Simulation summary

crystal	symmetry	method	Ps [μC cm⁻²]
MnLiF3	No. 161	r²SCAN+U, at 0 K, by one route	40.1